First-principles data

We ran HSE06+SOC on electrons in LiMo2O5(AsO4) in Pmmn and found that its absolute Seebeck coefficient S(T = 300 K) at doping level N = 1e+18 cm⁻³ is -666 μV/K, its absolute Seebeck coefficient S(T = 300 K) at doping level N = 1e+19 cm⁻³ is -468 μV/K, its absolute Seebeck coefficient S(T = 300 K) at doping level N = 1e+20 cm⁻³ is -270 μV/K and its absolute Seebeck coefficient S(T = 300 K) at doping level N = 1e+21 cm⁻³ is -91 μV/K. When C12H8O4 in P-1 is calculated with r2SCAN+rVV10, the 11 component of the elastic stiffness tensor in Voigt notation is 20.1 GPa, the 12 component of the elastic stiffness tensor in Voigt notation is 11.9 GPa, the 13 component of the elastic stiffness tensor in Voigt notation is 16.2 GPa, the 22 component of the elastic stiffness tensor in Voigt notation is 30.8 GPa, the 23 component of the elastic stiffness tensor in Voigt notation is 52.5 GPa and the 33 component of the elastic stiffness tensor in Voigt notation is 130 GPa. When Cl6 Cr1 Tm1 in C2 is calculated with r2SCAN+U+rVV10 shifted to the HSE06 gap, the n$_∞$ is 1.84, the electronic dielectric constant is 3.40, the refractive index n (λ = 589 nm) is 1.88, the long-wavelength refractive-index anisotropy is 0.040, the Δn at 589 nm is 0.044 and the Abbe number V$_d$ is 28. We ran HSE06 on Ba4GaNbO8 in P21/c and found that its computed E$_g$ is 4.69 eV. When Au2 Cu1 Sr6 in Pnnm is calculated with r²SCAN, the cell volume per atom is 41.4 A^3/atom. When AgAsS2 in R-3 is calculated with r2SCAN shifted to the HSE06 gap, the refractive index at 589 nm (E ⊥ c) is 3.17 and the refractive index at 589 nm for light polarized along c is 2.73. In experiments on it, the refractive index is 2.6 (trechmannite, single crystal, at 589 nm, in the basal plane) and the refractive index is 2.6 (trechmannite, at 671 nm, lithium light). When NaCoSeS in R3m is calculated with r²SCAN, the effective mass of holes in the a–b plane is 3.4 m_e and the c-axis hole effective mass is 13 m_e. We ran HSE06+SOC on hole carriers in AlB2-type MgB$_2$ in P6/mmm and found that its (S²σ/τ)_max at T = 300 K is 0.81 ×10¹⁰ W/(m K² s), its (S²σ/τ)_max at T = 600 K is 3.1 ×10¹⁰ W/(m K² s) and its (S²σ/τ)_max at T = 900 K is 6.6 ×10¹⁰ W/(m K² s).